When Au3 Pd3 Y2 (space group No. 155) is calculated with r2SCAN, the unscreened Drude plasma energy is 4.29 eV, the smallest principal Drude plasma energy ħω_p is 4.24 eV, the energy of the lowest plasmon mode is 11.01 eV, the solar-weighted absorptance of an optically thick sample is 48 %, the VLT (10 nm film) is 25 % and the spectral extent of optical hyperbolicity is 0.00 eV.
We ran r²SCAN and r²SCAN+rVV10 on Cs6OCl4 (space group R-3c) and found that its static dielectric constant κ is 6.7.
When Fe2 Ge1 V1 (space group No. 225) is calculated with PBEsol, the shear elastic modulus is 97 GPa and the modulus of elasticity is 256 GPa.
We ran r²SCAN+rVV10 on Al2BiP (space group I-42d) and found that its specific heat cv at 298 K is 0.298 J/g·K.
When Al1 Nb1 O4 (space group No. 60) is calculated with r2SCAN, the compression modulus is 249 GPa.
We ran r²SCAN with HSE06 band edges on a native vanadium interstitial in α-Mg2V2O7 (space group No. 14) (defect formation energy minimized over growth conditions) and found that its defect formation energy at the valence band maximum (q = -1) is 6.77 eV.
When Ir2 Sc2 Zn1 (space group No. 15) is calculated with r2SCAN, the Fermi-level density of states is 0.35 per eV per atom.
We ran MACE-MPA-0 (machine-learned potential) on CsCl-type NiMn (under uniaxial strain of +3% in the [111] direction) and found that its wavenumber of the lowest-lying optical phonon at the Brillouin zone centre (negative if imaginary) is 195.7 1/cm.
We ran r2SCAN on the (001) facet of Al2 As1 Cu1 Se2 (space group No. 119) (remark: may be polar) and found that its surface energy is 1.25 J/m^2.
We ran r2SCAN on C3 Co1 N3 Sr3 (space group No. 176) and found that its electron Fröhlich coupling constant is 1.81, its binding energy of the electron polaron is 76 meV, its polaron-renormalized electron effective mass is 1.3 m_0, its Frohlich coupling strength for holes is 3.90, its polaron binding energy Ep (holes) is 168 meV and its polaron mass for holes is 11 m_0.
We ran MS0 on Ge3 Si1 Ti1 W1 (space group No. 5) (remark: doubtful: it includes the strain energy of another functional's geometry) and found that its formation energy per atom is -0.18 eV atom⁻¹.
We ran PBEsol+DMFT on a neutral Mo vacancy in VRuMo2O10 (space group P4) (28-atom cell) and found that its largest local d moment surviving at long times in the paramagnet is 0.464 Bohr magnetons and its highest instantaneous on-site magnetic moment of the d electrons is 1.636 Bohr magnetons.